Computed values

[r2SCAN+rVV10] AgBiP2S6 (space group P-1, triclinic): ⟨q_Bader⟩(Ag) = 0.48 e, ⟨q_Bader⟩(Bi) = 1.43 e, ⟨q_Bader⟩(P) = 1.29 e, ⟨q_Bader⟩(S) = -0.75 e
[DFT-r2SCAN] SrTaAsO6 (space group P312, trigonal): ⟨q_Bader⟩(Sr) = 1.72 e, ⟨q_Bader⟩(Ta) = 3.01 e, ⟨q_Bader⟩(As) = 2.88 e, ⟨q_Bader⟩(O) = -1.27 e
[DFT-r2SCAN] K2PdH6 (space group Fm-3m, cubic): ⟨q_Bader⟩(K) = 0.83 e, ⟨q_Bader⟩(Pd) = 0.17 e, ⟨q_Bader⟩(H) = -0.31 e
[DFT-r2SCAN] YMgPt4Si2 (space group Amm2): ⟨q_Bader⟩(Y) = 1.79 e, ⟨q_Bader⟩(Mg) = 1.66 e, ⟨q_Bader⟩(Pt) = -1.29 e, ⟨q_Bader⟩(Si) = 0.85 e